Computed values

SrTeO₄ (Pbcn); derived from HSE06, and from the study of self-trapping (r2SCAN, with the carrier's self-interaction removed), with any spin-orbit correction; calculated energy gap, corrected for any spin-orbit coupling, minus the depth of the self-trapped electron state below the CBM: 2.06 eV
ordered Ge₀.₅Si₀.₅O₂ (I4̄); derived from HSE06, and from the study of self-trapping (r2SCAN, with the carrier's self-interaction removed), with any spin-orbit correction; calculated energy gap, corrected for any spin-orbit coupling, minus the depth of the self-trapped electron state below the CBM: 3.88 eV